olivine MgFeSiO4 | harmonic phonons in HSE06 (with PBEsol+U's Born charges) | vibrational entropy at 298 K (HSE06) 109.2 J/(mol K) | harmonic vibrational specific heat C_v at T = 298 K calculated with HSE06 121.1 J/(mol K) | upper-to-lower edge frequency ratio of the lowest phonon band gap (HSE06, 1 if no gap) 1.02 | HSE06 highest zone-center phonon frequency without the non-analytical correction 986 1/cm | HSE06 most negative phonon frequency (0 if no imaginary modes) 0 1/cm | lowest zone-center optical phonon frequency (HSE06, imaginary shown as negative) 51 1/cm
Sc4HfZrCo6 (I4/mmm, #139) | PBEsol+DMFT | Sommerfeld coefficient 45.26 mJ/(mol K²)
WPt6Ni (P4/mmm, #123) | PBEsol+DMFT | Sommerfeld coefficient 30.856 mJ/(mol K²)
BaSr2GaO4F (I4/mcm) | r²SCAN | S_vib(50 K) 17.1 J/(mol K) | S_vib(100 K) 67.5 J/(mol K) | S_vib(200 K) 162.9 J/(mol K) | S_vib(298 K) 234.0 J/(mol K) | S_vib(600 K) 378.0 J/(mol K) | S_vib(1000 K) 489.6 J/(mol K)